DFT results

We ran PET-MAD-S 1.6 (machine-learned potential) on Hg₂Zn₃Te₅ (R3m) and found that its frequency of the lowest Γ-point optical mode (negative values denote imaginary frequencies) is 19.23 1/cm.
When ZnSbSe₂S (P1̄) is calculated with HSE06+D3(BJ), the frequency of the lowest Γ-point optical mode (negative values denote imaginary frequencies) is 46.25 1/cm.
When Cu₂NiSc₃ (Cmmm) (+1.5% biaxial strain in the (001) plane) is calculated with DFT (r2SCAN), the frequency of the lowest Γ-point optical mode (negative values denote imaginary frequencies) is 40.98 1/cm.
We ran DFT (PBEsol) on BiGaMg₂O₆ (R3) (-4.5% biaxial strain in the (10-10) plane) and found that its frequency of the lowest Γ-point optical mode (negative values denote imaginary frequencies) is 175.4 1/cm, its mean high-frequency relative permittivity is 5.087 and its static refractive index n(0) averaged over directions is 2.255.
When Zn₂ZrTi (Fm3̄m) is calculated with DFT (PBEsol), the frequency of the lowest Γ-point optical mode (negative values denote imaginary frequencies) is 165.8 1/cm.
We ran DFT (PBEsol) on MgPtSn (F-43m) and found that its frequency of the lowest Γ-point optical mode (negative values denote imaginary frequencies) is 145.3 1/cm, its λe-ph is 0.328 and its electron mean free path at room temperature is 14.42 nm.
We ran GFN1-xTB (tight binding) on Ge₅Si₃ (R3m) and found that its frequency of the lowest Γ-point optical mode (negative values denote imaginary frequencies) is 48.51 1/cm.
When Ag₄Au (I4/m) (at 5 GPa) is calculated with hybrid DFT (HSE06), the frequency of the lowest Γ-point optical mode (negative values denote imaginary frequencies) is 94.08 1/cm.
When ZrSn2S6 (C2/m) is calculated with r2SCAN+D3(BJ), the frequency of the lowest Γ-point optical mode (negative values denote imaginary frequencies) is 36.25 1/cm.
When Al₂InNAs₂ (P3m1) is calculated with PET-OMAD-S (machine-learned potential), the frequency of the lowest Γ-point optical mode (negative values denote imaginary frequencies) is 46.08 1/cm.
When MAX-phase InZr₂N (+0.75% biaxial strain in the (0001) plane) is calculated with DFT (r2SCAN), the frequency of the lowest Γ-point optical mode (negative values denote imaginary frequencies) is 66.24 1/cm.
We ran DFT (PBEsol) on Zn₂PdLaCa (Imm2) and found that its frequency of the lowest Γ-point optical mode (negative values denote imaginary frequencies) is 76.82 1/cm.
We ran DFT (r2SCAN) on Ta₂YLaO₈ (P2) (+1.2% biaxial strain in the (001) plane) and found that its frequency of the lowest Γ-point optical mode (negative values denote imaginary frequencies) is 91.46 1/cm, its mean high-frequency relative permittivity is 4.307 and its static refractive index n(0) averaged over directions is 2.075.
We ran DFT (PBEsol) on Mg₂PbSeTe₂ (Cm) and found that its frequency of the lowest Γ-point optical mode (negative values denote imaginary frequencies) is 27.60 1/cm, its mean high-frequency relative permittivity is 6.827 and its static refractive index n(0) averaged over directions is 2.613.
We ran HISS on Hf2ZrAl3 (Cmmm) and found that its frequency of the lowest Γ-point optical mode (negative values denote imaginary frequencies) is 131.5 1/cm.
When CaLiP (P6̄m2) is calculated with PET-OMat-S (machine-learned potential), the frequency of the lowest Γ-point optical mode (negative values denote imaginary frequencies) is 116.7 1/cm, the orientation-averaged phonon thermal conductivity at room temperature is 2.799 W m-1 K-1, the κL perpendicular to c at room temperature is 2.227 W m-1 K-1, the c-axis κ_lat at room temperature is 3.942 W m-1 K-1 and the average lattice thermal conductivity of the isotopically pure crystal at room temperature is 2.821 W m-1 K-1.
We ran DFT (PBEsol) on Y₂Sc₂CSn₂ (I4/mmm) and found that its frequency of the lowest Γ-point optical mode (negative values denote imaginary frequencies) is 87.36 1/cm.
We ran PBEsol+D3(BJ)-ATM on SnIn (P4/mmm) (at 4 GPa) and found that its frequency of the lowest Γ-point optical mode (negative values denote imaginary frequencies) is 35.28 1/cm.
We ran rVV10 on TiF (R-3m) (-1% biaxial strain in the (0001) plane) and found that its frequency of the lowest Γ-point optical mode (negative values denote imaginary frequencies) is 129.8 1/cm.
We ran rVV10 on Zr₃S₅Te (P3m1) (at 1.5 GPa) and found that its frequency of the lowest Γ-point optical mode (negative values denote imaginary frequencies) is 27.16 1/cm.
We ran rVV10 on arsenic(III) selenide (C2/m) and found that its frequency of the lowest Γ-point optical mode (negative values denote imaginary frequencies) is 45.38 1/cm.
We ran DFT (PBEsol) on LiO₂I (C2/c) and found that its frequency of the lowest Γ-point optical mode (negative values denote imaginary frequencies) is -135.1 1/cm, its strong-absorption onset (α = 10 μm⁻¹) is 1.712 eV, its reflectance R at λ = 589 nm is 35.50 %, its optical constant n at 589 nm is 3.556, its k (589 nm) is 1.137 and its optical constant n at 193 nm is 1.461.
When BiCuTe (Pmn2₁) is calculated with SevenNet-0 (machine-learned potential) (remark: doubtful: it relaxed to a cell whose proportions differ from the given one's by over 8%), the frequency of the lowest Γ-point optical mode (negative values denote imaginary frequencies) is 36.74 1/cm.
When Rb4RuO4 (C2/m) is calculated with hybrid DFT (HSE06), the frequency of the lowest Γ-point optical mode (negative values denote imaginary frequencies) is 71.37 1/cm.
When Cu₈NbTaTi₂ (C2/m) (+1% biaxial strain in the (010) plane) is calculated with PET-OMAD-S (machine-learned potential), the frequency of the lowest Γ-point optical mode (negative values denote imaginary frequencies) is 73.67 1/cm.
When Li2LaBiTe4 (P2/m) (on the lattice of Li2YBiTe4) is calculated with DFT (PBEsol), the frequency of the lowest Γ-point optical mode (negative values denote imaginary frequencies) is 32.29 1/cm, the mean high-frequency relative permittivity is 13.07 and the static refractive index n(0) averaged over directions is 3.616.
We ran DFT (r2SCAN) on Al₅N₂P₂As (Imm2) (on the lattice of Ga5N2P2As) and found that its frequency of the lowest Γ-point optical mode (negative values denote imaginary frequencies) is 98.90 1/cm.
We ran DFT (PBEsol) on BaTiMnP2O (Pmmm) (on the lattice of BaTiMnAs2O) and found that its frequency of the lowest Γ-point optical mode (negative values denote imaginary frequencies) is -69.84 1/cm.
When Cd₂MgSSe₂ (P3m1) is calculated with DFT (PBEsol), the frequency of the lowest Γ-point optical mode (negative values denote imaginary frequencies) is 55.59 1/cm.
When InHg₂CuTe₄ (Cm) is calculated with DFT (r2SCAN), the frequency of the lowest Γ-point optical mode (negative values denote imaginary frequencies) is 19.66 1/cm.
When Ga5Sb3N6As2 (P3m1) (on the lattice of Ga5Al3N6As2) is calculated with DFT (r2SCAN), the frequency of the lowest Γ-point optical mode (negative values denote imaginary frequencies) is -45.40 1/cm.
When zinc tungsten oxide (I4₁/a) is calculated with rVV10, the frequency of the lowest Γ-point optical mode (negative values denote imaginary frequencies) is -71.41 1/cm.